crystal  space group  case  method  result
Ga2 S1 Te2  Imm2  at 2 GPa  r2SCAN  lowest zone-center optical phonon frequency (negative if imaginary) 64.52 cm⁻¹; ε$_{∞}$ (isotropic average) 8.186; long-wavelength refractive index n$_{∞}$ averaged over polarisation directions 2.861
Ge1 Si1  P6$_{3}$mc  +1% biaxial strain in the (10-10) plane  HSE06  lowest zone-center optical phonon frequency (negative if imaginary) 68.63 cm⁻¹